When SrCl2 (Fm-3m) is measured, the cohesive energy is 302.7 kcal/mol, or 4.375 eV per atom (298 K). cubic strontium chloride was studied in r²SCAN, where its cohesive energy equals 4.32 eV per atom. Within HSE, Ga5InP5As (P3m1) is found to have a computed band gap of 1.75 eV.